IrCo2GeSi2 (Amm2) was studied in HSE06 hybrid DFT (remark: doubtful: it relaxed to a cell whose proportions differ from the given one's by over 8%), where its cell volume (Z = 2) equals 146.3 Å³.